First-principles data

| crystal | space group | theory | result |
|---|---|---|---|
| stannite SnCu<sub>2</sub>BeS<sub>4</sub> | - | r²SCAN | conventional cell volume (16 atoms) 293.0 Å³ |
| Ti7Ge | Cm | r²SCAN | conventional cell volume (Z = 18) 2390 Å³ |
| cobalt(III) chloride | R-3, rhombohedral | rev-vdW-DF2 | conventional cell volume (hexagonal axes) 475.4 Å³; number of formula units Z 6; volume per atom 19.81 Å³ |
| intermetallic PtAl<sub>4</sub> | Ccce, orthorhombic | GGA-PBE | conventional cell volume 358.3 Å³; number of formula units Z 4 |
| intermetallic PdAu<sub>2</sub>Al<sub>6</sub> | Immm, orthorhombic | PET-MAD-S 1.6 (machine-learned potential) | conventional cell volume (18 atoms) 322.3 Å³ |
| RuRh<sub>3</sub>B<sub>4</sub> (ruthenium rhodium boride) | Pmm2, orthorhombic | r²SCAN | conventional cell volume 80.96 Å³; number of formula units Z 1 |
| lonsdaleite (carbon) | - | r²SCAN | conventional cell volume (4 atoms) 22.64 Å³ |
| Y<sub>2</sub>AlSi<sub>2</sub> (yttrium aluminum silicide) | Immm, orthorhombic | HSE | conventional cell volume (10 atoms) 202.4 Å³ |
| intermetallic Ca<sub>2</sub>Ir<sub>2</sub>Zn | C2/c, monoclinic | r²SCAN | conventional cell volume 411.8 Å³; number of formula units Z 4 |
| FePt2Pd2Ni3 | P2/m | r²SCAN | conventional cell volume 107.1 Å³; number of formula units Z 1 |
| intermetallic CoRh<sub>2</sub> | Cm, monoclinic | r²SCAN | conventional cell volume 156.5 Å³; number of formula units Z 4; volume per atom 13.04 Å³ |
| CsTlCoI<sub>4</sub> (cesium thallium cobalt iodide) | P2<sub>1</sub>/m, monoclinic | r2SCAN+U+rVV10 | conventional cell volume 585.9 Å³; number of atoms in the cell 14 |
| Sr<sub>2</sub>GaO<sub>4</sub> (strontium gallium oxide) | I4/mmm, tetragonal | SevenNet-0 (machine-learned potential) | conventional cell volume (14 atoms) 196.7 Å³; volume per atom 14.05 Å³ |
| ordered LiMg0.5Hg0.5B | P3m1 | r²SCAN | conventional cell volume (6 atoms) 89.64 Å³ |
| TaRe<sub>2</sub>P<sub>2</sub> (tantalum rhenium phosphide) | P6<sub>3</sub>/mmc, hexagonal | GGA-PBE | conventional cell volume 148.2 Å³; number of atoms in the cell 10; volume per atom 14.82 Å³ |
| intermetallic Co<sub>2</sub>Rh<sub>4</sub>Ni<sub>5</sub> | P-1, triclinic | GGA-PBEsol | conventional cell volume 128.6 Å³; number of atoms in the cell 11 |
| PdYPo | F-43m, cubic | r2SCAN+rVV10 | conventional cell volume 308.2 Å³; number of formula units Z 4 |
| C<sub>22</sub>H<sub>8</sub>NiO<sub>6</sub>S<sub>12</sub> | P2<sub>1</sub>/c, monoclinic | r2SCAN+D3(BJ) | conventional cell volume (Z = 2) 1375 Å³; volume per atom 14.03 Å³ |
| VNi<sub>6</sub>Ge<sub>6</sub> (vanadium nickel germanide) | P6/mmm, hexagonal | PET-OMat-S (machine-learned potential) | conventional cell volume (13 atoms) 171.6 Å³ |
| LiAl5O2N4 | P2/m | r²SCAN | conventional cell volume 248.4 Å³; number of atoms in the cell 24 |
| TaNb3SeS11 | Pm | rev-vdW-DF2 | conventional cell volume (16 atoms) 301.5 Å³ |
| intermetallic CoAg | P4/nmm, tetragonal | GGA-PBEsol | conventional cell volume (Z = 2) 54.61 Å³ |
| TlFe<sub>4</sub>S<sub>5</sub> (thallium iron sulfide) | C2/m, monoclinic | r²SCAN | conventional cell volume (40 atoms) 968.4 Å³; volume per atom 24.21 Å³ |
| intermetallic Ni<sub>2</sub>Pd<sub>9</sub>Ag | P4/mmm, tetragonal | r²SCAN | conventional cell volume (12 atoms) 175.0 Å³ |
| Sn<sub>2</sub>MoS<sub>4</sub>Se<sub>2</sub> | P-3m1, trigonal | r2SCAN+rVV10 | conventional cell volume (9 atoms) 200.7 Å³ |
| Zr2TiMoN4 | P2/m | r²SCAN | conventional cell volume (8 atoms) 87.42 Å³ |
| SnLa<sub>4</sub>PTe<sub>2</sub> | P2/m, monoclinic | r2SCAN+rVV10 | conventional cell volume 262.2 Å³; number of atoms in the cell 8 |
| Cr<sub>3</sub>B<sub>4</sub> (chromium boride) | Immm, orthorhombic | PET-OMat (a learned potential that was trained on PBE), at its own relaxed structure and not DFT's | conventional cell volume (14 atoms) 112.0 Å³ |
| Cs2ZnPdCl6 | I4/mmm | r2SCAN+rVV10 | conventional cell volume 538.2 Å³; number of formula units Z 2 |
| BaY<sub>2</sub>S<sub>4</sub> (barium yttrium sulfide) | Pnma, orthorhombic | r²SCAN | conventional cell volume (Z = 4) 723.2 Å³; volume per atom 25.83 Å³ |
| LaCoPb | P4/nmm | MACE-MPA-0 (machine-learned potential) | conventional cell volume (6 atoms) 152.8 Å³ |
| CuSc<sub>2</sub>AlO<sub>5</sub> (copper scandium aluminum oxide) | P3m1, trigonal | rev-vdW-DF2 | conventional cell volume (9 atoms) 105.3 Å³ |